First-principles data

- PdSe6Br2 (P-1): r2SCAN+rVV10 unit cell volume 240.2 Å³, number of atoms in the cell 9, volume per atom 26.69 Å³
- MgSnN2 (magnesium tin nitride) (P3m1): LDA unit cell volume 56.08 Å³, number of formula units Z 1
- MoSb (P63/mmc): revTPSS unit cell volume 83.66 Å³, number of atoms in the cell 4, volume per atom 20.91 Å³
- Y4Sb2Se3 (P-43m): r²SCAN unit cell volume 327.8 Å³, number of formula units Z 1, volume per atom 36.42 Å³
- NaYIn2I6 (R3): GGA-PBEsol unit cell volume (hexagonal axes) 1229 Å³, number of formula units Z 3
- CdZn3Se4 (Pmn21): HSE06 unit cell volume 392.5 Å³, number of formula units Z 2
- Ta2MoCN2 (Pm): GGA-PBEsol unit cell volume (6 atoms) 66.93 Å³
- Pb7Bi4Se13 (C2/m): vdW-DF2 unit cell volume 1604 Å³, number of formula units Z 2